First-principles data

cubic Sn₂Ca₆NF (Fm3̄m, no. 225) by HSE06 → cell volume (40 atoms) 944.8 Å³
orthorhombic CdSeO₄ (Pmn2₁, no. 31) by r2SCAN+rVV10 → cell volume (12 atoms) 158.3 Å³
hexagonal Al₃InO₃N₂ (P6₃mc, no. 186) by r2SCAN → cell volume (18 atoms) 191.9 Å³
monoclinic Al₅Ir₃Co₂ (C2/m, no. 12) by r2SCAN → cell volume (20 atoms) 253.5 Å³
orthorhombic Ir₅LaSi₂ (Immm, no. 71) by r2SCAN → cell volume 260.0 Å³, number of formula units Z 2
monoclinic PtPdZr₄Si₄ (C2/m, no. 12) by PET-OMat-S (machine-learned potential) → cell volume 342.9 Å³, number of formula units Z 2, volume per atom 17.15 Å³
orthorhombic Na₂GeO₃ (Cmc2₁, no. 36) by MACE-MPA-0 (machine-learned potential) → cell volume (24 atoms) 347.4 Å³
Dy4Ge3Se3S9 (R3c) by r2SCAN → cell volume (hexagonal axes, Z = 6) 2527 Å³